Calculated properties

Formula, Space group, Method, Result
GdSiSe3, #14, DFT-r2SCAN, volume of the unit cell (20 atoms) 495.4 Å³; volume per atom 24.77 Å³
Pb2TcO4, P42/mbc, DFT-r2SCAN, volume of the unit cell 469.3 Å³; number of atoms in the cell 28
RhCoAl2, P4/mmm, MACE-MPA-0 (machine-learned potential), volume of the unit cell 50.68 Å³; number of atoms in the cell 4
C3H3BrN2O3, #11, r2SCAN+rVV10, volume of the unit cell 274.1 Å³; number of formula units Z 2
ordered Ta0.5Nb0.5SiC2, #156, DFT-r2SCAN, volume of the unit cell 98.31 Å³; number of atoms in the cell 8
HfZr2In, #123, SCAN, volume of the unit cell (Z = 1) 86.60 Å³; volume per atom 21.65 Å³
CoFe, #164, DFT-r2SCAN, volume of the unit cell 136.6 Å³; number of atoms in the cell 12
Au2SiSe3, #36, DFT-r2SCAN, volume of the unit cell 643.7 Å³; number of formula units Z 4; volume per atom 26.82 Å³
thallium arsenic selenide (Tl3AsSe3), #160, DFT-PBE, volume of the unit cell (hexagonal axes) 667.1 Å³; number of formula units Z 3; volume per atom 31.77 Å³
ordered Cd0.75Hg0.25Se0.125S0.125Te0.75, #160, PET-MAD-S 1.6 (machine-learned potential), volume of the unit cell (hexagonal axes) 1593 Å³; number of atoms in the cell 48
YbCrAs, #129, DFT-r2SCAN, volume of the unit cell (6 atoms) 119.1 Å³
BaLa2O4, #227, DFT-HSE06, volume of the unit cell (Z = 8) 1144 Å³
RbCuCl2, C2/m, r2SCAN+rVV10, volume of the unit cell (Z = 2) 216.8 Å³
Fe2Pd, P-3m1, EAM (force field), volume of the unit cell (Z = 2) 75.54 Å³; volume per atom 12.59 Å³
InB5P6, #146, DFT-r2SCAN, "volume of the unit cell (hexagonal axes, Z = 3) 490.3 Å³"
AuO2, Fm-3m, PBE+D3(BJ), volume of the unit cell 137.7 Å³; number of formula units Z 4